{"formula": "HgC4N2H4Br2", "sg": "C2/m", "case": "holes", "xc": "r²SCAN with spin–orbit coupling", "thermoelectric power at 900 K and a carrier density of 1e+18 cm⁻³ [μV/K]": 739, "thermoelectric power at 900 K and a carrier density of 1e+19 cm⁻³ [μV/K]": 541, "thermoelectric power at 900 K and a carrier density of 1e+20 cm⁻³ [μV/K]": 342, "thermoelectric power at 900 K and a carrier density of 1e+21 cm⁻³ [μV/K]": 144}
{"formula": "C₈H₆CdClN₃O₃S", "sg": "P2₁, monoclinic", "case": "free carriers (electrons)", "xc": "r²SCAN with spin–orbit coupling", "remark": "The electrons are so heavy that they may hop rather than move in bands, which the calculation assumes", "thermoelectric power at 900 K and a carrier density of 1e+18 cm⁻³ [μV/K]": -789, "thermoelectric power at 900 K and a carrier density of 1e+19 cm⁻³ [μV/K]": -591, "thermoelectric power at 900 K and a carrier density of 1e+20 cm⁻³ [μV/K]": -391, "thermoelectric power at 900 K and a carrier density of 1e+21 cm⁻³ [μV/K]": -184}
{"formula": "hexagonal Dy(OH)3", "sg": "P63/m", "case": "holes", "xc": "HSE", "thermoelectric power at 900 K and a carrier density of 1e+18 cm⁻³ [μV/K]": 711, "thermoelectric power at 900 K and a carrier density of 1e+19 cm⁻³ [μV/K]": 513, "thermoelectric power at 900 K and a carrier density of 1e+20 cm⁻³ [μV/K]": 320, "thermoelectric power at 900 K and a carrier density of 1e+21 cm⁻³ [μV/K]": 157}
{"formula": "antiperovskite Mg₃AsN", "sg": "Pm3̄m, cubic", "case": "p-type transport", "xc": "r²SCAN with spin–orbit coupling", "thermoelectric power at 900 K and a carrier density of 1e+18 cm⁻³ [μV/K]": 650, "thermoelectric power at 900 K and a carrier density of 1e+19 cm⁻³ [μV/K]": 453, "thermoelectric power at 900 K and a carrier density of 1e+20 cm⁻³ [μV/K]": 266, "thermoelectric power at 900 K and a carrier density of 1e+21 cm⁻³ [μV/K]": 135}
{"formula": "NbOI2", "sg": "C2", "case": "holes", "xc": "r²SCAN with spin–orbit coupling", "remark": "The undoped crystal's own electrons and holes change the coefficient by 10 μV/K or more up to 10¹⁹ per cm³ at 900 K, and the second set's often at heavier doping and lower temperature too. Those values, of which some even have their sign reversed, hang on the gap, and on giving electrons and holes the same relaxation time. r2SCAN usually makes a gap too narrow. HSE06 gives these bands a gap of 1.61 eV", "thermoelectric power at 900 K and a carrier density of 1e+18 cm⁻³ [μV/K]": -69, "thermoelectric power at 900 K and a carrier density of 1e+19 cm⁻³ [μV/K]": 533, "thermoelectric power at 900 K and a carrier density of 1e+20 cm⁻³ [μV/K]": 374, "thermoelectric power at 900 K and a carrier density of 1e+21 cm⁻³ [μV/K]": 176}
{"formula": "tilasite (CaMg(AsO₄)F)", "case": "p-type transport", "xc": "r²SCAN with spin–orbit coupling", "remark": "The holes are so heavy that they may hop rather than move in bands, which the calculation assumes", "thermoelectric power at 900 K and a carrier density of 1e+18 cm⁻³ [μV/K]": 894, "thermoelectric power at 900 K and a carrier density of 1e+19 cm⁻³ [μV/K]": 695, "thermoelectric power at 900 K and a carrier density of 1e+20 cm⁻³ [μV/K]": 497, "thermoelectric power at 900 K and a carrier density of 1e+21 cm⁻³ [μV/K]": 300}
{"formula": "Sr2CdWO6", "sg": "P21/c", "case": "electrons", "xc": "r²SCAN with spin–orbit coupling", "thermoelectric power at 900 K and a carrier density of 1e+18 cm⁻³ [μV/K]": -805, "thermoelectric power at 900 K and a carrier density of 1e+19 cm⁻³ [μV/K]": -607, "thermoelectric power at 900 K and a carrier density of 1e+20 cm⁻³ [μV/K]": -409, "thermoelectric power at 900 K and a carrier density of 1e+21 cm⁻³ [μV/K]": -212}
{"formula": "AgGaSeS", "sg": "I2₁2₁2₁, orthorhombic", "case": "free carriers (electrons)", "xc": "r²SCAN with spin–orbit coupling", "thermoelectric power at 900 K and a carrier density of 1e+18 cm⁻³ [μV/K]": -397, "thermoelectric power at 900 K and a carrier density of 1e+19 cm⁻³ [μV/K]": -210, "thermoelectric power at 900 K and a carrier density of 1e+20 cm⁻³ [μV/K]": -75}
{"formula": "epsilon-hafnium dihydride", "case": "p-type transport", "xc": "HSE06 with spin–orbit coupling", "thermoelectric power at 900 K and a carrier density of 1e+18 cm⁻³ [μV/K]": -17, "thermoelectric power at 900 K and a carrier density of 1e+19 cm⁻³ [μV/K]": -17, "thermoelectric power at 900 K and a carrier density of 1e+20 cm⁻³ [μV/K]": -17, "thermoelectric power at 900 K and a carrier density of 1e+21 cm⁻³ [μV/K]": -13}
{"formula": "AsSe2", "sg": "C2", "case": "holes", "xc": "r²SCAN with spin–orbit coupling", "thermoelectric power at 900 K and a carrier density of 1e+18 cm⁻³ [μV/K]": 664, "thermoelectric power at 900 K and a carrier density of 1e+19 cm⁻³ [μV/K]": 474, "thermoelectric power at 900 K and a carrier density of 1e+20 cm⁻³ [μV/K]": 280, "thermoelectric power at 900 K and a carrier density of 1e+21 cm⁻³ [μV/K]": 109}
{"formula": "orpiment (arsenic trisulfide)", "case": "p-type transport", "xc": "r²SCAN with spin–orbit coupling", "thermoelectric power at 900 K and a carrier density of 1e+18 cm⁻³ [μV/K]": 717, "thermoelectric power at 900 K and a carrier density of 1e+19 cm⁻³ [μV/K]": 519, "thermoelectric power at 900 K and a carrier density of 1e+20 cm⁻³ [μV/K]": 322, "thermoelectric power at 900 K and a carrier density of 1e+21 cm⁻³ [μV/K]": 143}
{"formula": "C14 HfAl2", "sg": "P63/mmc", "case": "electrons", "xc": "r²SCAN with spin–orbit coupling", "remark": "The undoped crystal's own electrons and holes change the coefficient by 10 μV/K or more up to 10²¹ per cm³ at 300 K, up to 10²¹ at 600 K and up to 10²¹ at 900 K, and the second set's often at heavier doping and lower temperature too. Those values hang on the overlap, and on giving electrons and holes the same relaxation time. HSE06 gives these bands no gap", "thermoelectric power at 900 K and a carrier density of 1e+18 cm⁻³ [μV/K]": -8, "thermoelectric power at 900 K and a carrier density of 1e+20 cm⁻³ [μV/K]": -11, "thermoelectric power at 900 K and a carrier density of 1e+21 cm⁻³ [μV/K]": -33}
{"formula": "barium dititanate (BaTi₂O₅)", "sg": "C2/m, monoclinic", "case": "free carriers (electrons)", "xc": "HSE06 with spin–orbit coupling", "thermoelectric power at 900 K and a carrier density of 1e+18 cm⁻³ [μV/K]": -642, "thermoelectric power at 900 K and a carrier density of 1e+19 cm⁻³ [μV/K]": -444, "thermoelectric power at 900 K and a carrier density of 1e+20 cm⁻³ [μV/K]": -251, "thermoelectric power at 900 K and a carrier density of 1e+21 cm⁻³ [μV/K]": -92}
{"formula": "cesium tetrachloroplatinate (Cs₂PtCl₄)", "sg": "P4/mmm, tetragonal", "case": "free carriers (electrons)", "xc": "HSE06 with spin–orbit coupling", "thermoelectric power at 900 K and a carrier density of 1e+18 cm⁻³ [μV/K]": -697, "thermoelectric power at 900 K and a carrier density of 1e+19 cm⁻³ [μV/K]": -498, "thermoelectric power at 900 K and a carrier density of 1e+20 cm⁻³ [μV/K]": -300, "thermoelectric power at 900 K and a carrier density of 1e+21 cm⁻³ [μV/K]": -106}
{"formula": "zinc oxide (ZnO)", "sg": "P3m1, trigonal", "case": "p-type transport", "xc": "r²SCAN with spin–orbit coupling", "remark": "The undoped crystal's own electrons and holes change the coefficient by 10 μV/K or more up to 10¹⁸ per cm³ at 900 K, and the second set's often at heavier doping and lower temperature too. Those values hang on the gap, and on giving electrons and holes the same relaxation time. r2SCAN usually makes a gap too narrow. HSE06 gives these bands a gap of 2.44 eV", "thermoelectric power at 900 K and a carrier density of 1e+18 cm⁻³ [μV/K]": 742, "thermoelectric power at 900 K and a carrier density of 1e+19 cm⁻³ [μV/K]": 605, "thermoelectric power at 900 K and a carrier density of 1e+20 cm⁻³ [μV/K]": 408, "thermoelectric power at 900 K and a carrier density of 1e+21 cm⁻³ [μV/K]": 219}
{"formula": "SrMg₂O₃", "sg": "Immm, orthorhombic", "case": "p-type transport", "xc": "HSE06 with spin–orbit coupling", "thermoelectric power at 900 K and a carrier density of 1e+18 cm⁻³ [μV/K]": 746, "thermoelectric power at 900 K and a carrier density of 1e+19 cm⁻³ [μV/K]": 549, "thermoelectric power at 900 K and a carrier density of 1e+20 cm⁻³ [μV/K]": 357, "thermoelectric power at 900 K and a carrier density of 1e+21 cm⁻³ [μV/K]": 205}
{"formula": "NaInSi₂O₆", "sg": "C2/c, monoclinic", "case": "free carriers (electrons)", "xc": "HSE06 with spin–orbit coupling", "thermoelectric power at 900 K and a carrier density of 1e+18 cm⁻³ [μV/K]": -529, "thermoelectric power at 900 K and a carrier density of 1e+19 cm⁻³ [μV/K]": -333, "thermoelectric power at 900 K and a carrier density of 1e+20 cm⁻³ [μV/K]": -152}
{"formula": "BaTe2", "sg": "I4/mcm", "case": "electrons", "xc": "HSE06 with spin–orbit coupling", "thermoelectric power at 900 K and a carrier density of 1e+18 cm⁻³ [μV/K]": -686, "thermoelectric power at 900 K and a carrier density of 1e+19 cm⁻³ [μV/K]": -540, "thermoelectric power at 900 K and a carrier density of 1e+20 cm⁻³ [μV/K]": -345, "thermoelectric power at 900 K and a carrier density of 1e+21 cm⁻³ [μV/K]": -166}
{"formula": "Cs₂NaHoCl₆", "sg": "Fm3̄m, cubic", "case": "free carriers (electrons)", "xc": "HSE", "thermoelectric power at 900 K and a carrier density of 1e+18 cm⁻³ [μV/K]": -786, "thermoelectric power at 900 K and a carrier density of 1e+19 cm⁻³ [μV/K]": -587, "thermoelectric power at 900 K and a carrier density of 1e+20 cm⁻³ [μV/K]": -390, "thermoelectric power at 900 K and a carrier density of 1e+21 cm⁻³ [μV/K]": -198}
{"formula": "BaTe₂O₆", "sg": "Cmcm, orthorhombic", "case": "p-type transport", "xc": "r²SCAN with spin–orbit coupling", "thermoelectric power at 900 K and a carrier density of 1e+18 cm⁻³ [μV/K]": 799, "thermoelectric power at 900 K and a carrier density of 1e+19 cm⁻³ [μV/K]": 601, "thermoelectric power at 900 K and a carrier density of 1e+20 cm⁻³ [μV/K]": 403, "thermoelectric power at 900 K and a carrier density of 1e+21 cm⁻³ [μV/K]": 206}
{"formula": "SrSnTe₂", "sg": "P4/mmm, tetragonal", "case": "free carriers (electrons)", "xc": "r²SCAN with spin–orbit coupling", "remark": "The undoped crystal's own electrons and holes change the coefficient by 10 μV/K or more up to 10¹⁸ per cm³ at 600 K and up to 10¹⁹ at 900 K, and the second set's often at heavier doping and lower temperature too. Those values hang on the gap, and on giving electrons and holes the same relaxation time. r2SCAN usually makes a gap too narrow. HSE06 gives these bands a gap of 0.50 eV", "thermoelectric power at 900 K and a carrier density of 1e+18 cm⁻³ [μV/K]": -49, "thermoelectric power at 900 K and a carrier density of 1e+19 cm⁻³ [μV/K]": -313, "thermoelectric power at 900 K and a carrier density of 1e+20 cm⁻³ [μV/K]": -219, "thermoelectric power at 900 K and a carrier density of 1e+21 cm⁻³ [μV/K]": -123}
{"formula": "rutile zinc fluoride", "sg": "P4₂/mnm, tetragonal", "case": "free carriers (electrons)", "xc": "r²SCAN with spin–orbit coupling", "thermoelectric power at 900 K and a carrier density of 1e+18 cm⁻³ [μV/K]": -534, "thermoelectric power at 900 K and a carrier density of 1e+19 cm⁻³ [μV/K]": -337, "thermoelectric power at 900 K and a carrier density of 1e+20 cm⁻³ [μV/K]": -155}
{"formula": "AgZnAsO₄", "sg": "I4̄, tetragonal", "case": "p-type transport", "xc": "r²SCAN with spin–orbit coupling", "thermoelectric power at 900 K and a carrier density of 1e+18 cm⁻³ [μV/K]": 821, "thermoelectric power at 900 K and a carrier density of 1e+19 cm⁻³ [μV/K]": 632, "thermoelectric power at 900 K and a carrier density of 1e+20 cm⁻³ [μV/K]": 433, "thermoelectric power at 900 K and a carrier density of 1e+21 cm⁻³ [μV/K]": 233}
{"formula": "C₄H₁₂CaO₁₀", "sg": "P1̄, triclinic", "case": "free carriers (electrons)", "xc": "HSE06 with spin–orbit coupling", "remark": "The electrons are so heavy that they may hop rather than move in bands, which the calculation assumes", "thermoelectric power at 900 K and a carrier density of 1e+18 cm⁻³ [μV/K]": -772, "thermoelectric power at 900 K and a carrier density of 1e+19 cm⁻³ [μV/K]": -573, "thermoelectric power at 900 K and a carrier density of 1e+20 cm⁻³ [μV/K]": -375, "thermoelectric power at 900 K and a carrier density of 1e+21 cm⁻³ [μV/K]": -174}
{"formula": "AgSbTeO₆", "sg": "P3̄1c, trigonal", "case": "free carriers (electrons)", "xc": "HSE06 with spin–orbit coupling", "thermoelectric power at 900 K and a carrier density of 1e+18 cm⁻³ [μV/K]": -505, "thermoelectric power at 900 K and a carrier density of 1e+19 cm⁻³ [μV/K]": -309, "thermoelectric power at 900 K and a carrier density of 1e+20 cm⁻³ [μV/K]": -134}
{"formula": "Sc2O2Te", "sg": "I4/mmm", "case": "holes", "xc": "r²SCAN with spin–orbit coupling", "remark": "The undoped crystal's own electrons and holes change the coefficient by 10 μV/K or more up to 10¹⁹ per cm³ at 600 K and up to 10²⁰ at 900 K, and the second set's often at heavier doping and lower temperature too. Those values hang on the gap, and on giving electrons and holes the same relaxation time. r2SCAN usually makes a gap too narrow. HSE06 gives these bands a gap of 0.55 eV", "thermoelectric power at 900 K and a carrier density of 1e+18 cm⁻³ [μV/K]": 212, "thermoelectric power at 900 K and a carrier density of 1e+19 cm⁻³ [μV/K]": 227, "thermoelectric power at 900 K and a carrier density of 1e+20 cm⁻³ [μV/K]": 269, "thermoelectric power at 900 K and a carrier density of 1e+21 cm⁻³ [μV/K]": 124}
{"formula": "IrSbS", "sg": "Pca2₁, orthorhombic", "case": "p-type transport", "xc": "HSE06 with spin–orbit coupling", "thermoelectric power at 900 K and a carrier density of 1e+18 cm⁻³ [μV/K]": 764, "thermoelectric power at 900 K and a carrier density of 1e+19 cm⁻³ [μV/K]": 566, "thermoelectric power at 900 K and a carrier density of 1e+20 cm⁻³ [μV/K]": 368, "thermoelectric power at 900 K and a carrier density of 1e+21 cm⁻³ [μV/K]": 176}
{"formula": "ordered SiSe₁.₅S₀.₅", "sg": "Cm, monoclinic", "case": "p-type transport", "xc": "HSE06 with spin–orbit coupling", "thermoelectric power at 900 K and a carrier density of 1e+18 cm⁻³ [μV/K]": 740, "thermoelectric power at 900 K and a carrier density of 1e+19 cm⁻³ [μV/K]": 542, "thermoelectric power at 900 K and a carrier density of 1e+20 cm⁻³ [μV/K]": 344, "thermoelectric power at 900 K and a carrier density of 1e+21 cm⁻³ [μV/K]": 150}
{"formula": "SrZn₂P₂", "sg": "P3̄m1, trigonal", "case": "p-type transport", "xc": "r²SCAN with spin–orbit coupling", "remark": "The undoped crystal's own electrons and holes change the coefficient by 10 μV/K or more up to 10¹⁸ per cm³ at 900 K, and the second set's often at heavier doping and lower temperature too. Those values hang on the gap, and on giving electrons and holes the same relaxation time. r2SCAN usually makes a gap too narrow. HSE06 gives these bands a gap of 1.45 eV", "thermoelectric power at 900 K and a carrier density of 1e+18 cm⁻³ [μV/K]": 589, "thermoelectric power at 900 K and a carrier density of 1e+19 cm⁻³ [μV/K]": 428, "thermoelectric power at 900 K and a carrier density of 1e+20 cm⁻³ [μV/K]": 240, "thermoelectric power at 900 K and a carrier density of 1e+21 cm⁻³ [μV/K]": 96}
{"formula": "Ba₃As₂P", "sg": "P6̄2m, hexagonal", "case": "p-type transport", "xc": "HSE06 with spin–orbit coupling", "thermoelectric power at 900 K and a carrier density of 1e+18 cm⁻³ [μV/K]": -50, "thermoelectric power at 900 K and a carrier density of 1e+19 cm⁻³ [μV/K]": 513, "thermoelectric power at 900 K and a carrier density of 1e+20 cm⁻³ [μV/K]": 342, "thermoelectric power at 900 K and a carrier density of 1e+21 cm⁻³ [μV/K]": 181}
{"formula": "Mg₂HgZnSe₄", "sg": "I4̄2m, tetragonal", "case": "p-type transport", "xc": "HSE06 with spin–orbit coupling", "thermoelectric power at 900 K and a carrier density of 1e+18 cm⁻³ [μV/K]": 708, "thermoelectric power at 900 K and a carrier density of 1e+19 cm⁻³ [μV/K]": 510, "thermoelectric power at 900 K and a carrier density of 1e+20 cm⁻³ [μV/K]": 316, "thermoelectric power at 900 K and a carrier density of 1e+21 cm⁻³ [μV/K]": 147}
{"formula": "NaTa₃N₅", "sg": "Cmcm, orthorhombic", "case": "free carriers (electrons)", "xc": "r²SCAN with spin–orbit coupling", "remark": "The undoped crystal's own electrons and holes change the coefficient by 10 μV/K or more up to 10²¹ per cm³ at 300 K, up to 10²¹ at 600 K and up to 10²¹ at 900 K, and the second set's often at heavier doping and lower temperature too. Those values, of which some even have their sign reversed, hang on the overlap, and on giving electrons and holes the same relaxation time. r2SCAN can close a real gap. HSE06 gives these bands no gap", "thermoelectric power at 900 K and a carrier density of 1e+18 cm⁻³ [μV/K]": 9, "thermoelectric power at 900 K and a carrier density of 1e+19 cm⁻³ [μV/K]": 9, "thermoelectric power at 900 K and a carrier density of 1e+21 cm⁻³ [μV/K]": 16}